Computed values

MnFe2 (#69) by PET-OMat-S (machine-learned potential) -> volume of the unit cell (12 atoms) 134.8 Å³, volume per atom 11.23 Å³
FeRh2Cu (#225) by r2SCAN -> unit cell volume 207.5 Å³, number of atoms in the cell 16
Pt2CuAl5 (#6) by r2SCAN -> cell volume (8 atoms) 116.7 Å³
BaAl2O4 (#46) by r2SCAN -> volume of the unit cell (28 atoms) 407.1 Å³, volume per atom 14.54 Å³
Y3Ni3Ir (#63) by r2SCAN -> unit-cell volume (28 atoms) 521.4 Å³
WC2 (#166) by HSE06 -> conventional cell volume (hexagonal axes, 9 atoms) 75.66 Å³, volume per atom 8.406 Å³
Hf2Te3SeCl4 (Cm) by SevenNet-l3i5+D3(BJ) (machine-learned potential) -> unit cell volume (Z = 2) 542.2 Å³, volume per atom 27.11 Å³
bcc In by PBE -> conventional cell volume (2 atoms) 55.61 Å³